First-principles data

Li2MgUS4 (P2/m); r2SCAN; formation energy per atom: -1.68 eV atom⁻¹
C18H20N6O6 (P-1); r2SCAN+rVV10; E(VB) − E(VB−1): 0.03 eV
Ba3VSe5 (Pnma); r2SCAN+rVV10; elastic shear modulus: 19 GPa; Young's modulus (Y): 50 GPa
AuCo2InSn4 (P-3m1); PBEsol; electronic DOS in a window of about ±0.2 eV centered on the Fermi energy: 0.574 states/eV per atom; G_VRH: 42.76 GPa; Hill Young's modulus EH: 112.1 GPa; C11: 151.5 GPa; C12: 69.45 GPa; C13: 70.93 GPa
Ta0.25Nb1.75O5 (C2/c), random alloy; HSE06; band gap from the valence band maximum to the conduction band edge near k = (0.17, 0.44, −0.08): 4.21 eV; energy gap to the conduction band edge at the zone-boundary point k = (0.5, 0.5, 0): 4.26 eV; band gap from the valence band maximum to the conduction band edge near k = (0, 0.56, 0): 4.26 eV; energy gap to the conduction band edge at the zone-boundary point k = (1, 0, 0): 4.36 eV
NbTiFe (Imma); PBEsol; wavenumber of the lowest-lying optical phonon at the Brillouin zone centre (negative if imaginary): 61.92 cm⁻¹
Cu2MgSiSe2Te2 (Fmm2); PBEsol; transverse elastic wave velocity in the polycrystal: 2.088 km/s; Debye temperature ΘD from the average sound velocity: 241.0 K
Fe3InSn5 (P6/mmm); r2SCAN+SOC; magneto-crystalline anisotropy energy density K_MCA: -0.71 MJ/m³; magnetocrystalline anisotropy (MCA): -0.30 meV per magnetic atom; total spin magnetisation (μ₀M_spin): 0.43 T
Rb3Tm2PuS6 (C2/m); r2SCAN+rVV10; nearest-neighbour Tm–S distance: 2.72 Å; nearest-neighbour Pu–S distance: 2.80 Å; nearest-neighbour Rb–S distance: 3.26 Å
Ni3Ga2 (R-3m); r2SCAN; elastic tensor component C11: 322 GPa; elastic tensor component C12: 145 GPa; elastic tensor component C13: 108 GPa; elastic tensor component C33: 269 GPa; elastic tensor component C44: 60.3 GPa; elastic tensor component C14: -54.3 GPa
Sr2SiSe2S2 (P21/m); r2SCAN+rVV10; slope of Eg versus pressure: -55.4 meV/GPa; computed volume deformation potential of the band gap aV: 2.01 eV; computed direct band gap deformation potential ∂Eg,dir/∂ln V: 2.01 eV; bulk modulus B: 36.4 GPa
Zr2Co2Zn (P4/mbm), start: r²SCAN; G₀W₀@r2SCAN; G0W0 quasiparticle lifetime of electrons 2 eV above the Fermi level: 5.6 fs; G0W0 electron inelastic scattering length at 2 eV: 1.2 nm; hot-hole lifetime at 2 eV (G0W0): 4.5 fs; hot-hole inelastic mean free path λh at 2 eV from one-shot GW: 0.5 nm; G0W0 electron inelastic scattering length at 5 eV: 0.5 nm